Calculated properties

| Formula | Symmetry | Case | Functional | Remark | Highest phonon wavenumber at q = 0 (without LO–TO splitting) [cm^-1] |
|---|---|---|---|---|---|
| InSTe | No. 63 | at 1.5 GPa | r2SCAN meta-GGA | without LO-TO splitting | 253 |
| Zn2InPN4 | Pmn21 | - | r2SCAN meta-GGA | without LO-TO splitting | 899 |